Simulation summary

Compound  Symmetry  Functional  Vzz(Ni) [×10²¹ V/m²]  Electric field gradient asymmetry η at the nickel nucleus  Magnitude of e²qQ/h at the Ni site [MHz]  max. NQR freq. (Ni) [MHz]
NiCr3P6Te2O24  P1, triclinic  r²SCAN+U  -2.12  0.52  8.32  4.34